Computed values

| Compound | Symmetry | Case | Method | Remark | Result |
|---|---|---|---|---|---|
| Cd5TeS4 | I-4m2 | neutral S-site vacancy (V_S), Wyck. 4f, frac. coords [0, 0.5, 0.64], S-rich regime | r2SCAN+rVV10 | - | defect formation energy without geometry optimisation 3.73 eV; change in net magnetic moment 0.0 μ_B |
| hafnium vanadium selenide Hf3VSe8 | R-3m | - | DFT-HSE06 | - | theoretical energy band gap 0.0 eV |
| inverse perovskite K3AuO | - | - | DFT-r2SCAN | - | theoretical energy band gap 0.7 eV |
| Ca-Ir-Ga compound CaIr2Ga3 | Cmcm | - | DFT-r2SCAN | - | shortest Ir–Ga distance 2.47 angstrom; shortest Ca–Ga distance 3.06 angstrom |
| barium silver copper fluoride BaAg2CuF6 | P2_1/c | - | DFT-r2SCAN | has imaginary modes; without LO-TO splitting | highest-frequency Γ mode without LO–TO splitting 481 1/cm |
| CaAgIn2 | R3m | - | DFT-HSE06 | - | theoretical energy band gap 0.0 eV |
| SrLaCuGaO5 | Cm | at 300 kelvin | DFT-r2SCAN | - | phonon frequency below which 50% of the heat is carried 53 1/cm; phonon frequency below which 90% of the heat is carried 286 1/cm |
| Mg-Ru-Ir compound MgRuIr6 | P4/mmm | - | DFT-r2SCAN | - | 400–700 nm absorption cross section per volume of a sphere in water in the small-particle limit 7.5 μm²/μm³; 700–1350 nm absorption cross section per volume of a sphere in water in the small-particle limit 1.9 μm²/μm³ |